Calculated properties

| Crystal | Symmetry | System | Theory | Remark | Result |
|---|---|---|---|---|---|
| ordered Cd0.2Zn0.8Se | I-4m2 | mobile holes (h⁺) | HSE06+SOC | - | absolute Seebeck coefficient S(T = 300 K) at doping level N = 1e+18 cm⁻³ 481 μV K⁻¹; absolute Seebeck coefficient S(T = 300 K) at doping level N = 1e+19 cm⁻³ 292 μV K⁻¹; absolute Seebeck coefficient S(T = 300 K) at doping level N = 1e+20 cm⁻³ 132 μV K⁻¹; absolute Seebeck coefficient S(T = 300 K) at doping level N = 1e+21 cm⁻³ 35 μV K⁻¹ |
| P1 Ru1 Se1 | P2_1/c | CB electrons | r2SCAN+SOC | The undoped crystal's own electrons and holes change the coefficient by 10 μV/K or more up to 10¹⁹ per cm³ at 600 K and up to 10²⁰ at 900 K, and the second set's often at heavier doping and lower temperature too. Those values, of which some even have their sign reversed, hang on the gap, and on giving electrons and holes the same relaxation time. r2SCAN usually makes a gap too narrow. HSE06 gives these bands a gap of 0.81 eV | absolute Seebeck coefficient S(T = 300 K) at doping level N = 1e+18 cm⁻³ -554 μV K⁻¹; absolute Seebeck coefficient S(T = 300 K) at doping level N = 1e+19 cm⁻³ -365 μV K⁻¹; absolute Seebeck coefficient S(T = 300 K) at doping level N = 1e+20 cm⁻³ -178 μV K⁻¹; absolute Seebeck coefficient S(T = 300 K) at doping level N = 1e+21 cm⁻³ -55 μV K⁻¹ |
| Ni1 Se7 Ta2 | C2/m | CB electrons | r2SCAN+SOC | The undoped crystal's own electrons and holes change the coefficient by 10 μV/K or more up to 10²⁰ per cm³ at 300 K, up to 10²⁰ at 600 K and up to 10²¹ at 900 K, and the second set's often at heavier doping and lower temperature too. Those values, of which some even have their sign reversed, hang on the overlap, and on giving electrons and holes the same relaxation time. r2SCAN can close a real gap. HSE06 gives these bands no gap | absolute Seebeck coefficient S(T = 300 K) at doping level N = 1e+18 cm⁻³ -6 μV K⁻¹; absolute Seebeck coefficient S(T = 300 K) at doping level N = 1e+19 cm⁻³ -6 μV K⁻¹; absolute Seebeck coefficient S(T = 300 K) at doping level N = 1e+20 cm⁻³ -6 μV K⁻¹; absolute Seebeck coefficient S(T = 300 K) at doping level N = 1e+21 cm⁻³ -30 μV K⁻¹ |
| trigonal Li2ZrF6 | - | mobile holes (h⁺) | HSE06+SOC | The holes are so heavy that they may hop rather than move in bands, which the calculation assumes | absolute Seebeck coefficient S(T = 300 K) at doping level N = 1e+18 cm⁻³ 872 μV K⁻¹; absolute Seebeck coefficient S(T = 300 K) at doping level N = 1e+19 cm⁻³ 674 μV K⁻¹; absolute Seebeck coefficient S(T = 300 K) at doping level N = 1e+20 cm⁻³ 476 μV K⁻¹; absolute Seebeck coefficient S(T = 300 K) at doping level N = 1e+21 cm⁻³ 283 μV K⁻¹ |
| Hf1 S2 | Fd-3m | CB electrons | HSE06+SOC | - | absolute Seebeck coefficient S(T = 300 K) at doping level N = 1e+18 cm⁻³ -420 μV K⁻¹; absolute Seebeck coefficient S(T = 300 K) at doping level N = 1e+19 cm⁻³ -229 μV K⁻¹; absolute Seebeck coefficient S(T = 300 K) at doping level N = 1e+20 cm⁻³ -80 μV K⁻¹; absolute Seebeck coefficient S(T = 300 K) at doping level N = 1e+21 cm⁻³ -24 μV K⁻¹ |
| Mg4HgS5 | R3m | holes | HSE06+SOC | - | absolute Seebeck coefficient S(T = 300 K) at doping level N = 1e+18 cm⁻³ 565 μV K⁻¹; absolute Seebeck coefficient S(T = 300 K) at doping level N = 1e+19 cm⁻³ 366 μV K⁻¹; absolute Seebeck coefficient S(T = 300 K) at doping level N = 1e+20 cm⁻³ 165 μV K⁻¹; absolute Seebeck coefficient S(T = 300 K) at doping level N = 1e+21 cm⁻³ 23 μV K⁻¹ |
| K5Te3 | I4/m | electrons | r2SCAN+SOC | The undoped crystal's own electrons and holes change the coefficient by 10 μV/K or more up to 10¹⁸ per cm³ at 300 K, up to 10¹⁹ at 600 K and up to 10²⁰ at 900 K, and the second set's often at heavier doping and lower temperature too. Those values hang on the gap, and on giving electrons and holes the same relaxation time. r2SCAN usually makes a gap too narrow. HSE06 gives these bands a gap of 0.75 eV | absolute Seebeck coefficient S(T = 300 K) at doping level N = 1e+18 cm⁻³ -530 μV K⁻¹; absolute Seebeck coefficient S(T = 300 K) at doping level N = 1e+19 cm⁻³ -355 μV K⁻¹; absolute Seebeck coefficient S(T = 300 K) at doping level N = 1e+20 cm⁻³ -147 μV K⁻¹ |
| 2H delafossite CuInO2 | - | mobile holes (h⁺) | r2SCAN+SOC | The undoped crystal's own electrons and holes change the coefficient by 10 μV/K or more up to 10¹⁹ per cm³ at 600 K and up to 10²⁰ at 900 K, and the second set's often at heavier doping and lower temperature too. Those values, of which some even have their sign reversed, hang on the gap, and on giving electrons and holes the same relaxation time. r2SCAN usually makes a gap too narrow. HSE06 gives these bands a gap of 1.68 eV | absolute Seebeck coefficient S(T = 300 K) at doping level N = 1e+18 cm⁻³ 814 μV K⁻¹; absolute Seebeck coefficient S(T = 300 K) at doping level N = 1e+19 cm⁻³ 616 μV K⁻¹; absolute Seebeck coefficient S(T = 300 K) at doping level N = 1e+20 cm⁻³ 417 μV K⁻¹; absolute Seebeck coefficient S(T = 300 K) at doping level N = 1e+21 cm⁻³ 221 μV K⁻¹ |
| ordered In1.5Ga0.5O3 | Ia-3 | mobile holes (h⁺) | r2SCAN+SOC | - | absolute Seebeck coefficient S(T = 300 K) at doping level N = 1e+18 cm⁻³ 775 μV K⁻¹; absolute Seebeck coefficient S(T = 300 K) at doping level N = 1e+19 cm⁻³ 576 μV K⁻¹; absolute Seebeck coefficient S(T = 300 K) at doping level N = 1e+20 cm⁻³ 378 μV K⁻¹; absolute Seebeck coefficient S(T = 300 K) at doping level N = 1e+21 cm⁻³ 183 μV K⁻¹ |
| S1 Se1 W1 | P-6m2 | mobile holes (h⁺) | r2SCAN+SOC | The undoped crystal's own electrons and holes change the coefficient by 10 μV/K or more up to 10¹⁸ per cm³ at 600 K and up to 10¹⁹ at 900 K, and the second set's often at heavier doping and lower temperature too. Those values hang on the gap, and on giving electrons and holes the same relaxation time. r2SCAN usually makes a gap too narrow. HSE06 gives these bands a gap of 0.98 eV | absolute Seebeck coefficient S(T = 300 K) at doping level N = 1e+18 cm⁻³ 485 μV K⁻¹; absolute Seebeck coefficient S(T = 300 K) at doping level N = 1e+19 cm⁻³ 289 μV K⁻¹; absolute Seebeck coefficient S(T = 300 K) at doping level N = 1e+20 cm⁻³ 117 μV K⁻¹; absolute Seebeck coefficient S(T = 300 K) at doping level N = 1e+21 cm⁻³ 22 μV K⁻¹ |
| ordered W0.75Mo0.25Te0.5Se1.5 | P-6m2 | CB electrons | HSE06+SOC | - | absolute Seebeck coefficient S(T = 300 K) at doping level N = 1e+18 cm⁻³ -596 μV K⁻¹; absolute Seebeck coefficient S(T = 300 K) at doping level N = 1e+19 cm⁻³ -399 μV K⁻¹; absolute Seebeck coefficient S(T = 300 K) at doping level N = 1e+20 cm⁻³ -209 μV K⁻¹; absolute Seebeck coefficient S(T = 300 K) at doping level N = 1e+21 cm⁻³ -51 μV K⁻¹ |
| Mg3WO6 | P21/c | electrons | HSE06+SOC | - | absolute Seebeck coefficient S(T = 300 K) at doping level N = 1e+18 cm⁻³ -622 μV K⁻¹; absolute Seebeck coefficient S(T = 300 K) at doping level N = 1e+19 cm⁻³ -424 μV K⁻¹; absolute Seebeck coefficient S(T = 300 K) at doping level N = 1e+20 cm⁻³ -236 μV K⁻¹; absolute Seebeck coefficient S(T = 300 K) at doping level N = 1e+21 cm⁻³ -95 μV K⁻¹ |
| Mg1 Sb2 Sr2 | Cmc2_1 | mobile holes (h⁺) | HSE06+SOC | - | absolute Seebeck coefficient S(T = 300 K) at doping level N = 1e+18 cm⁻³ 447 μV K⁻¹; absolute Seebeck coefficient S(T = 300 K) at doping level N = 1e+19 cm⁻³ 258 μV K⁻¹; absolute Seebeck coefficient S(T = 300 K) at doping level N = 1e+20 cm⁻³ 104 μV K⁻¹; absolute Seebeck coefficient S(T = 300 K) at doping level N = 1e+21 cm⁻³ 24 μV K⁻¹ |
| Ti3Ni4Sb4 | I-42m | holes | r2SCAN+SOC | The undoped crystal's own electrons and holes change the coefficient by 10 μV/K or more up to 10¹⁸ per cm³ at 600 K and up to 10²⁰ at 900 K, and the second set's often at heavier doping and lower temperature too. Those values, of which some even have their sign reversed, hang on the gap, and on giving electrons and holes the same relaxation time. HSE06 gives these bands a gap of 0.81 eV | absolute Seebeck coefficient S(T = 300 K) at doping level N = 1e+18 cm⁻³ 612 μV K⁻¹; absolute Seebeck coefficient S(T = 300 K) at doping level N = 1e+19 cm⁻³ 415 μV K⁻¹; absolute Seebeck coefficient S(T = 300 K) at doping level N = 1e+20 cm⁻³ 227 μV K⁻¹; absolute Seebeck coefficient S(T = 300 K) at doping level N = 1e+21 cm⁻³ 108 μV K⁻¹ |
| In1 O8 Rb1 W2 | P-3m1 | CB electrons | HSE06+SOC | The electrons are so heavy that they may hop rather than move in bands, which the calculation assumes | absolute Seebeck coefficient S(T = 300 K) at doping level N = 1e+18 cm⁻³ -765 μV K⁻¹; absolute Seebeck coefficient S(T = 300 K) at doping level N = 1e+19 cm⁻³ -567 μV K⁻¹; absolute Seebeck coefficient S(T = 300 K) at doping level N = 1e+20 cm⁻³ -368 μV K⁻¹; absolute Seebeck coefficient S(T = 300 K) at doping level N = 1e+21 cm⁻³ -166 μV K⁻¹ |
| B2 Li3 O6 Sc1 | P2_1/c | CB electrons | r2SCAN+SOC | - | absolute Seebeck coefficient S(T = 300 K) at doping level N = 1e+18 cm⁻³ -643 μV K⁻¹; absolute Seebeck coefficient S(T = 300 K) at doping level N = 1e+19 cm⁻³ -445 μV K⁻¹; absolute Seebeck coefficient S(T = 300 K) at doping level N = 1e+20 cm⁻³ -257 μV K⁻¹; absolute Seebeck coefficient S(T = 300 K) at doping level N = 1e+21 cm⁻³ -101 μV K⁻¹ |
| Al1 F4 Tl1 | C2/c | mobile holes (h⁺) | HSE06+SOC | The holes are so heavy that they may hop rather than move in bands, which the calculation assumes | absolute Seebeck coefficient S(T = 300 K) at doping level N = 1e+18 cm⁻³ 801 μV K⁻¹; absolute Seebeck coefficient S(T = 300 K) at doping level N = 1e+19 cm⁻³ 603 μV K⁻¹; absolute Seebeck coefficient S(T = 300 K) at doping level N = 1e+20 cm⁻³ 405 μV K⁻¹; absolute Seebeck coefficient S(T = 300 K) at doping level N = 1e+21 cm⁻³ 209 μV K⁻¹ |
| F6 Na1 P1 | Fm-3m | CB electrons | HSE06+SOC | - | absolute Seebeck coefficient S(T = 300 K) at doping level N = 1e+18 cm⁻³ -435 μV K⁻¹; absolute Seebeck coefficient S(T = 300 K) at doping level N = 1e+19 cm⁻³ -242 μV K⁻¹; absolute Seebeck coefficient S(T = 300 K) at doping level N = 1e+20 cm⁻³ -85 μV K⁻¹ |
| Ba1 O2 Pt1 | Cmcm | mobile holes (h⁺) | r2SCAN+SOC | The undoped crystal's own electrons and holes change the coefficient by 10 μV/K or more up to 10¹⁸ per cm³ at 900 K, and the second set's often at heavier doping and lower temperature too. Those values hang on the gap, and on giving electrons and holes the same relaxation time. r2SCAN usually makes a gap too narrow. HSE06 gives these bands a gap of 1.85 eV | absolute Seebeck coefficient S(T = 300 K) at doping level N = 1e+18 cm⁻³ 707 μV K⁻¹; absolute Seebeck coefficient S(T = 300 K) at doping level N = 1e+19 cm⁻³ 509 μV K⁻¹; absolute Seebeck coefficient S(T = 300 K) at doping level N = 1e+20 cm⁻³ 310 μV K⁻¹; absolute Seebeck coefficient S(T = 300 K) at doping level N = 1e+21 cm⁻³ 107 μV K⁻¹ |
| Ba1 Ca1 Si1 | Pnma | CB electrons | HSE06+SOC | - | absolute Seebeck coefficient S(T = 300 K) at doping level N = 1e+18 cm⁻³ -365 μV K⁻¹; absolute Seebeck coefficient S(T = 300 K) at doping level N = 1e+19 cm⁻³ -179 μV K⁻¹; absolute Seebeck coefficient S(T = 300 K) at doping level N = 1e+20 cm⁻³ -58 μV K⁻¹ |
| Ag2 F6 Sn1 | P4_2/mnm | mobile holes (h⁺) | r2SCAN+SOC | The undoped crystal's own electrons and holes change the coefficient by 10 μV/K or more up to 10¹⁸ per cm³ at 900 K, and the second set's often at heavier doping and lower temperature too. Those values hang on the gap, and on giving electrons and holes the same relaxation time. r2SCAN usually makes a gap too narrow. HSE06 gives these bands a gap of 3.17 eV; The holes are so heavy that they may hop rather than move in bands, which the calculation assumes | absolute Seebeck coefficient S(T = 300 K) at doping level N = 1e+18 cm⁻³ 798 μV K⁻¹; absolute Seebeck coefficient S(T = 300 K) at doping level N = 1e+19 cm⁻³ 599 μV K⁻¹; absolute Seebeck coefficient S(T = 300 K) at doping level N = 1e+20 cm⁻³ 401 μV K⁻¹; absolute Seebeck coefficient S(T = 300 K) at doping level N = 1e+21 cm⁻³ 201 μV K⁻¹ |
| Cu1 P1 Pt1 S2 | Cmc2_1 | CB electrons | r2SCAN+SOC | The undoped crystal's own electrons and holes change the coefficient by 10 μV/K or more up to 10¹⁹ per cm³ at 300 K, up to 10²⁰ at 600 K and up to 10²⁰ at 900 K, and the second set's often at heavier doping and lower temperature too. Those values hang on the gap, and on giving electrons and holes the same relaxation time. r2SCAN usually makes a gap too narrow. HSE06 gives these bands a gap of 0.71 eV | absolute Seebeck coefficient S(T = 300 K) at doping level N = 1e+18 cm⁻³ -177 μV K⁻¹; absolute Seebeck coefficient S(T = 300 K) at doping level N = 1e+19 cm⁻³ -280 μV K⁻¹; absolute Seebeck coefficient S(T = 300 K) at doping level N = 1e+20 cm⁻³ -162 μV K⁻¹; absolute Seebeck coefficient S(T = 300 K) at doping level N = 1e+21 cm⁻³ -78 μV K⁻¹ |
| ordered Ba0.5Ca1.5Si5O3N6 | P1 | mobile holes (h⁺) | r2SCAN+SOC | - | absolute Seebeck coefficient S(T = 300 K) at doping level N = 1e+18 cm⁻³ 607 μV K⁻¹; absolute Seebeck coefficient S(T = 300 K) at doping level N = 1e+19 cm⁻³ 408 μV K⁻¹; absolute Seebeck coefficient S(T = 300 K) at doping level N = 1e+20 cm⁻³ 212 μV K⁻¹; absolute Seebeck coefficient S(T = 300 K) at doping level N = 1e+21 cm⁻³ 57 μV K⁻¹ |
| Ba4 O12 Ta2 W1 | R3m | mobile holes (h⁺) | r2SCAN+SOC | The holes are so heavy that they may hop rather than move in bands, which the calculation assumes | absolute Seebeck coefficient S(T = 300 K) at doping level N = 1e+18 cm⁻³ 789 μV K⁻¹; absolute Seebeck coefficient S(T = 300 K) at doping level N = 1e+19 cm⁻³ 591 μV K⁻¹; absolute Seebeck coefficient S(T = 300 K) at doping level N = 1e+20 cm⁻³ 393 μV K⁻¹; absolute Seebeck coefficient S(T = 300 K) at doping level N = 1e+21 cm⁻³ 198 μV K⁻¹ |
| Ca3Al2O6 | I4/mmm | electrons | r2SCAN+SOC | - | absolute Seebeck coefficient S(T = 300 K) at doping level N = 1e+18 cm⁻³ -495 μV K⁻¹; absolute Seebeck coefficient S(T = 300 K) at doping level N = 1e+19 cm⁻³ -306 μV K⁻¹; absolute Seebeck coefficient S(T = 300 K) at doping level N = 1e+20 cm⁻³ -162 μV K⁻¹; absolute Seebeck coefficient S(T = 300 K) at doping level N = 1e+21 cm⁻³ -46 μV K⁻¹ |
| double perovskite Sr2CaTeO6 | - | CB electrons | r2SCAN+SOC | - | absolute Seebeck coefficient S(T = 300 K) at doping level N = 1e+18 cm⁻³ -411 μV K⁻¹; absolute Seebeck coefficient S(T = 300 K) at doping level N = 1e+19 cm⁻³ -220 μV K⁻¹; absolute Seebeck coefficient S(T = 300 K) at doping level N = 1e+20 cm⁻³ -73 μV K⁻¹; absolute Seebeck coefficient S(T = 300 K) at doping level N = 1e+21 cm⁻³ -42 μV K⁻¹ |
| ordered W0.75Mo0.25Se1.5S0.5 | P3m1 | mobile holes (h⁺) | HSE06+SOC | - | absolute Seebeck coefficient S(T = 300 K) at doping level N = 1e+18 cm⁻³ 469 μV K⁻¹; absolute Seebeck coefficient S(T = 300 K) at doping level N = 1e+19 cm⁻³ 272 μV K⁻¹; absolute Seebeck coefficient S(T = 300 K) at doping level N = 1e+20 cm⁻³ 101 μV K⁻¹; absolute Seebeck coefficient S(T = 300 K) at doping level N = 1e+21 cm⁻³ 26 μV K⁻¹ |
| chalcopyrite AgGaS2 | - | mobile holes (h⁺) | r2SCAN+SOC | - | absolute Seebeck coefficient S(T = 300 K) at doping level N = 1e+18 cm⁻³ 557 μV K⁻¹; absolute Seebeck coefficient S(T = 300 K) at doping level N = 1e+19 cm⁻³ 364 μV K⁻¹; absolute Seebeck coefficient S(T = 300 K) at doping level N = 1e+20 cm⁻³ 206 μV K⁻¹; absolute Seebeck coefficient S(T = 300 K) at doping level N = 1e+21 cm⁻³ 101 μV K⁻¹ |
| B2 Ga1 Mg2 Rh5 | P4/mbm | CB electrons | r2SCAN+SOC | The undoped crystal's own electrons and holes change the coefficient by 10 μV/K or more up to 10²¹ per cm³ at 300 K, up to 10²¹ at 600 K and up to 10²¹ at 900 K, and the second set's often at heavier doping and lower temperature too. Those values, of which some even have their sign reversed, hang on the overlap, and on giving electrons and holes the same relaxation time. r2SCAN can close a real gap | absolute Seebeck coefficient S(T = 300 K) at doping level N = 1e+18 cm⁻³ 11 μV K⁻¹; absolute Seebeck coefficient S(T = 300 K) at doping level N = 1e+19 cm⁻³ 11 μV K⁻¹; absolute Seebeck coefficient S(T = 300 K) at doping level N = 1e+20 cm⁻³ 11 μV K⁻¹; absolute Seebeck coefficient S(T = 300 K) at doping level N = 1e+21 cm⁻³ 11 μV K⁻¹ |
| La1 O1 S1 | Cmce | CB electrons | HSE06+SOC | - | absolute Seebeck coefficient S(T = 300 K) at doping level N = 1e+18 cm⁻³ -678 μV K⁻¹; absolute Seebeck coefficient S(T = 300 K) at doping level N = 1e+19 cm⁻³ -481 μV K⁻¹; absolute Seebeck coefficient S(T = 300 K) at doping level N = 1e+20 cm⁻³ -287 μV K⁻¹; absolute Seebeck coefficient S(T = 300 K) at doping level N = 1e+21 cm⁻³ -116 μV K⁻¹ |
| LiAlCl4 | P21/c | holes | r2SCAN+SOC | The holes are so heavy that they may hop rather than move in bands, which the calculation assumes | absolute Seebeck coefficient S(T = 300 K) at doping level N = 1e+18 cm⁻³ 778 μV K⁻¹; absolute Seebeck coefficient S(T = 300 K) at doping level N = 1e+19 cm⁻³ 580 μV K⁻¹; absolute Seebeck coefficient S(T = 300 K) at doping level N = 1e+20 cm⁻³ 382 μV K⁻¹; absolute Seebeck coefficient S(T = 300 K) at doping level N = 1e+21 cm⁻³ 184 μV K⁻¹ |
| In6 Se7 | P2_1/m | mobile holes (h⁺) | r2SCAN+SOC | The undoped crystal's own electrons and holes change the coefficient by 10 μV/K or more up to 10¹⁹ per cm³ at 300 K, up to 10¹⁹ at 600 K and up to 10²⁰ at 900 K, and the second set's often at heavier doping and lower temperature too. Those values, of which some even have their sign reversed, hang on the gap, and on giving electrons and holes the same relaxation time. r2SCAN usually makes a gap too narrow. HSE06 gives these bands a gap of 0.30 eV | absolute Seebeck coefficient S(T = 300 K) at doping level N = 1e+18 cm⁻³ 63 μV K⁻¹; absolute Seebeck coefficient S(T = 300 K) at doping level N = 1e+19 cm⁻³ 167 μV K⁻¹; absolute Seebeck coefficient S(T = 300 K) at doping level N = 1e+20 cm⁻³ 64 μV K⁻¹; absolute Seebeck coefficient S(T = 300 K) at doping level N = 1e+21 cm⁻³ 20 μV K⁻¹ |